Ir2 P1 Rh3 Sn2 (I4mm) was studied in r2SCAN, where its net moment per formula unit equals 0.00 μB. Within HSE06, Ba2 Bi2 O5 (P21/c) is found to have a net moment per formula unit of 0.00 μB.